Simulation summary

Crystal & Space group & Case & Functional & Remark & Result \\
\hline
CoAgO$_{2}$ & P6$_{3}$/mmc & $\mathrm{Vac_{Ag}}$ center, at (0, 0, 0) on Wyckoff site 2a, growth optimized to form this defect & r²SCAN with HSE06 band edges & further charges may be stable & defect formation energy at the valence band maximum (q = -1) 2.28 eV \\
BaRuGe3 & I4mm & - & r2SCAN & - & net magnetic moment μ 0.00 μ_B/atom \\